- tetragonal ordered AuCd0.5Zn0.5 in I4/mmm: HSE06 (remark: doubtful: it includes the strain energy of another functional's geometry) energy relative to the P4/mmm structure 49.68 meV/atom
- cubic FePt in Pm-3m: MEAM (force field) (remark: not the ground state) energy relative to the P4/mmm structure 256.1 meV/atom
- tetragonal PtNiCu2 in I-4m2: HSE06 (remark: doubtful: it includes the strain energy of another functional's geometry) energy relative to the P4/mmm structure 18.20 meV/atom